SrNi2Sn2 (space group Fddd) | r2SCAN meta-GGA | colour parameter L*: 72 | CIELAB a* (+ red, − green): 4 | b* value: 8 | metric chroma C*_ab: 9
filled skutterudite BaIr4As12 | r2SCAN meta-GGA | colour parameter L*: 71 | CIELAB a* (+ red, − green): -4 | b* value: -6 | metric chroma C*_ab: 7
intermetallic SrCa2YPd (space group P4/mmm, #123) | r2SCAN meta-GGA | colour parameter L*: 84 | CIELAB a* (+ red, − green): -1 | b* value: 6 | metric chroma C*_ab: 7
intermetallic MgHfZn4 (space group P6/mmm, #191) | r2SCAN meta-GGA | colour parameter L*: 78 | CIELAB a* (+ red, − green): -2 | b* value: 6 | metric chroma C*_ab: 6
niobium silicide (Nb5Si) (space group Cmmm, #65) | r2SCAN meta-GGA | colour parameter L*: 81 | CIELAB a* (+ red, − green): 1 | b* value: 7 | metric chroma C*_ab: 7
ScPd2Zn (space group I4/mmm) | r2SCAN meta-GGA | colour parameter L*: 75 | CIELAB a* (+ red, − green): 3 | b* value: 2 | metric chroma C*_ab: 4
NdNi2As2 (space group P4/nmm) | r2SCAN meta-GGA | colour parameter L*: 76 | CIELAB a* (+ red, − green): -2 | b* value: 1 | metric chroma C*_ab: 2
ScZrCS (space group P-6m2, #187) | r2SCAN meta-GGA | colour parameter L*: 71 | CIELAB a* (+ red, − green): -3 | b* value: -4 | metric chroma C*_ab: 5
Pd2Cu5Ag2 (space group C2/m) | r2SCAN meta-GGA | colour parameter L*: 82 | CIELAB a* (+ red, − green): 1 | b* value: 6 | metric chroma C*_ab: 6
calcium lanthanum indium oxide (Ca2LaInO) (space group P4/mmm, #123) | r2SCAN meta-GGA | colour parameter L*: 73 | CIELAB a* (+ red, − green): -1 | b* value: 0.00 | metric chroma C*_ab: 1
intermetallic Ba2AgZn3Al4 (space group P-4m2, #115) | r2SCAN meta-GGA | colour parameter L*: 79 | CIELAB a* (+ red, − green): 0.00 | b* value: 2 | metric chroma C*_ab: 2
intermetallic Pd5Pt2Ga3 (space group C2/m, #12) | r2SCAN meta-GGA | colour parameter L*: 81 | CIELAB a* (+ red, − green): 1 | b* value: 3 | metric chroma C*_ab: 3
zirconium titanium carbide (Zr2TiC2) (space group C2/m, #12) | r2SCAN meta-GGA | colour parameter L*: 69 | CIELAB a* (+ red, − green): 0.00 | b* value: -2 | metric chroma C*_ab: 2
Hf6GaAs2 (space group P-62m) | r2SCAN meta-GGA | colour parameter L*: 81 | CIELAB a* (+ red, − green): -2 | b* value: 10 | metric chroma C*_ab: 10
intermetallic Nb2V3Ru (space group R-3m, #166) | r2SCAN meta-GGA | colour parameter L*: 83 | CIELAB a* (+ red, − green): -2 | b* value: 3 | metric chroma C*_ab: 3
intermetallic Ca3Mg2Zn7 (space group R-3m, #166) | r2SCAN meta-GGA | colour parameter L*: 88 | CIELAB a* (+ red, − green): -2 | b* value: 5 | metric chroma C*_ab: 6